| crystal | symmetry | theory | remark | result |
|---|---|---|---|---|
| WMo | C2/m, No. 12 | DFT-r2SCAN | - | unit cell volume 252.5 Å³; number of formula units Z 8; volume per atom 15.78 Å³ |
| NbMoSn₂ | P2₁, No. 4 | DFT-r2SCAN | - | unit cell volume (Z = 2) 154.6 Å³ |
| NiIr₂ | P3̄m1, No. 164 | DFT-r2SCAN | - | unit cell volume 39.63 Å³; number of atoms in the cell 3 |
| Ca₂ZnSn | P4/mmm, No. 123 | HSE12s | - | unit cell volume 109.2 Å³; number of atoms in the cell 4 |
| Rh6SnSb | Fm-3m | DFT-r2SCAN | - | unit cell volume (Z = 4) 483.8 Å³ |
| Na₂Mo₃Te₃O₁₆ | C2, No. 5 | r2SCAN+rVV10 | - | unit cell volume 653.3 Å³; number of atoms in the cell 48; volume per atom 13.61 Å³ |
| Sr4GeSeBr2 | P2/m | PET-OMAD-S (machine-learned potential) | - | unit cell volume (Z = 1) 259.0 Å³; volume per atom 32.37 Å³ |
| AuCuO | Cmme, No. 67 | DFT-PBE | - | unit cell volume 188.0 Å³; number of atoms in the cell 12 |
| ordered BaSi₀.₅Ge₀.₅Se₃ | C2, No. 5 | TM | - | unit cell volume (20 atoms) 568.5 Å³; volume per atom 28.43 Å³ |
| MgPd₄Sn | C2/m, No. 12 | DFT-r2SCAN | - | unit cell volume 192.1 Å³; number of atoms in the cell 12 |
| Sc4GaN5 | R3m | DFT-PBEsol | - | unit cell volume (hexagonal axes) 410.4 Å³; number of atoms in the cell 30 |
| Nb₂V₃N₅ | P6̄m2, No. 187 | DFT-PBEsol | - | unit cell volume (10 atoms) 93.12 Å³ |
| MnSnPb | Ima2, No. 46 | DFT-HSE06 | doubtful | unit cell volume 292.2 Å³; number of formula units Z 4 |
| CaAgTeI | R3̄m, No. 166 | rev-vdW-DF2 | - | unit cell volume (hexagonal axes) 772.8 Å³; number of formula units Z 6; volume per atom 32.20 Å³ |
| Mg₃TaPt₄ | P4/mmm, No. 123 | DFT-r2SCAN | - | unit cell volume (8 atoms) 125.4 Å³ |
| CeLiGe | P6₃/mmc, No. 194 | PET-OMat-S (machine-learned potential) | - | unit cell volume (Z = 2) 131.0 Å³; volume per atom 21.84 Å³ |
| Hf3TiN4 | Pm-3m | DFT-r2SCAN | - | unit cell volume 88.70 Å³; number of formula units Z 1 |
| FrUTaO6 | P21/m | DFT-PBEsol | - | unit cell volume 627.1 Å³; number of formula units Z 4; volume per atom 17.42 Å³ |
| RbAlS₂ | Ama2, No. 40 | PET-OMat-S (machine-learned potential) | - | unit cell volume (Z = 4) 526.6 Å³ |
| AgCd₂GaTe₄ | Pmn2₁, No. 31 | DFT-HSE06 | - | unit cell volume 530.1 Å³; number of atoms in the cell 16; volume per atom 33.13 Å³ |
| KCr₂F₆ | C2/c, No. 15 | r2SCAN+U | - | unit cell volume (36 atoms) 556.6 Å³ |
| TaNb₃V₂C₃ | Cm, No. 8 | MACE-MPA-0 (machine-learned potential) | - | unit cell volume 235.5 Å³; number of atoms in the cell 18 |
| Np2O4F | R-3m | DFT-r2SCAN | - | unit cell volume (hexagonal axes) 282.9 Å³; number of atoms in the cell 21 |
| L12 YbIn₃ | - | revPBE | - | unit cell volume (4 atoms) 105.4 Å³ |